First-principles data

## LuRh2B (P6222)
DFT-r2SCAN results
density: 10.86 g/cm³
energy above competing phases: 82 meV/atom
cohesive energy: 6.10 eV/atom
states at Fermi level: 0.51 per eV per atom

## Ra2Pt (P-3m1)
DFT-r2SCAN results
density: 7.23 g/cm³
energy above competing phases: -62 meV/atom
cohesive energy: 3.51 eV/atom
states at Fermi level: 0.43 per eV per atom

## MnPd2 (No. 62)
DFT-r2SCAN results
density: 9.98 g/cm³
energy above competing phases: -14 meV/atom
cohesive energy: 4.26 eV/atom
states at Fermi level: 0.20 per eV per atom

## NZr3 (No. 182)
DFT-r2SCAN results
density: 6.52 g/cm³
energy above competing phases: -4 meV/atom
cohesive energy: 6.50 eV/atom
states at Fermi level: 0.39 per eV per atom

## Mg2RhSr2 (No. 129)
DFT-r2SCAN results
density: 3.12 g/cm³
energy above competing phases: 77 meV/atom
cohesive energy: 2.68 eV/atom
states at Fermi level: 0.47 per eV per atom

## BaNb2O5 (Cmmm)
DFT-r2SCAN results
density: 6.51 g/cm³
energy above competing phases: 26 meV/atom
cohesive energy: 6.63 eV/atom
states at Fermi level: 0.22 per eV per atom

## Ac2MnO6Tc (No. 53)
DFT-r2SCAN results
density: 8.78 g/cm³
energy above competing phases: 37 meV/atom
cohesive energy: 6.16 eV/atom
states at Fermi level: 0.10 per eV per atom

## Nb3O6Sc (No. 182)
DFT-r2SCAN results
density: 5.87 g/cm³
energy above competing phases: -43 meV/atom
cohesive energy: 6.98 eV/atom

## Cl3CrTl (No. 15)
r2SCAN+U results
density: 4.82 g/cm³
energy above competing phases: -5 meV/atom

## Y3Cu3O7 (Cm)
DFT-r2SCAN results
density: 5.09 g/cm³
energy above competing phases: 67 meV/atom
cohesive energy: 5.84 eV/atom

## Ca2SmIr2 (C2/m)
DFT-r2SCAN results
density: 8.11 g/cm³
energy above competing phases: 63 meV/atom
states at Fermi level: 0.48 per eV per atom

## LiZnAs (P63mc)
r2SCAN+rVV10 results
density: 4.98 g/cm³
energy above competing phases: 29 meV/atom
cohesive energy: 2.71 eV/atom
observed: LiZnAs (zincblende, F-43m): density 4.58 g/cm³

## CuF4Mn (No. 14)
DFT-r2SCAN results
density: 4.82 g/cm³
energy above competing phases: 23 meV/atom
cohesive energy: 4.13 eV/atom

## ScOsSi (P-62m)
DFT-PBE results
density: 9.41 g/cm³
energy above competing phases: -94 meV/atom
cohesive energy: 6.51 eV/atom
states at Fermi level: 0.26 per eV per atom

## H2O2SZr (No. 99)
r2SCAN+rVV10 results
density: 3.76 g/cm³
energy above competing phases: 241 meV/atom
cohesive energy: 4.99 eV/atom

## As2BaK2Mg (No. 26)
DFT-r2SCAN results
density: 3.52 g/cm³
energy above competing phases: 36 meV/atom
cohesive energy: 2.75 eV/atom